DFT results

Calculations on BaSrP₂Se₆ (Pc, No. 7) with r2SCAN+rVV10 yield a unit cell volume of 555.0 Å³ and a number of atoms in the cell of 20.
Calculations on cubic AlBe<sub>2</sub>Cu (Fm-3m, #225) with r2SCAN yield a unit cell volume of 169.4 Å³ and a number of formula units Z of 4.
Calculations on monoclinic RhLa (P2<sub>1</sub>/m, #11) with BLYP yield a unit cell volume of 102.7 Å³ and a number of atoms in the cell of 4.
With PET-MAD-S 1.6 (machine-learned potential), we obtain for hexagonal AgLi<sub>2</sub> (P6/mmm, #191) a unit cell volume of 47.76 Å³, a number of formula units Z of 1 and a volume per atom of 15.92 Å³.
Calculations on h-MgO (P63/mmc) with r2SCAN+D4 yield a unit cell volume of 43.40 Å³ and a number of atoms in the cell of 4.
With r2SCAN, we obtain for tetragonal Al<sub>2</sub>Cu<sub>4</sub>CrTi (P4/mmm, #123) a unit cell volume of 106.2 Å³ and a number of formula units Z of 1.
With r2SCAN, we obtain for K2NiF4-type NiLa<sub>2</sub>O<sub>4</sub> a unit cell volume (14 atoms) of 187.7 Å³.
With MACE-MPA-0+D3(BJ) (machine-learned potential), we obtain for rhombohedral ScBiSe<sub>2</sub>Te (R3m, #160) a unit cell volume (hexagonal axes, Z = 3) of 406.5 Å³ and a volume per atom of 27.10 Å³.
Calculations on hexagonal Mn<sub>3</sub>Ge (P6<sub>3</sub>/mmc, #194) with PBEsol yield a unit cell volume of 91.94 Å³ and a number of atoms in the cell of 8.
With r2SCAN+rVV10, we obtain for tetragonal MgEuCs<sub>2</sub>Sb<sub>2</sub> (P-4m2, #115) a unit cell volume (6 atoms) of 242.1 Å³.
Calculations on trigonal Mn<sub>2</sub>PbRb<sub>3</sub>F<sub>9</sub> (P-3m1, #164) with r2SCAN+U yield a unit cell volume of 258.9 Å³ and a number of atoms in the cell of 15.
Calculations on cubic Zn<sub>4</sub>AgCu<sub>3</sub> (Im-3m, #229) with r2SCAN yield a unit cell volume of 212.5 Å³ and a number of formula units Z of 2.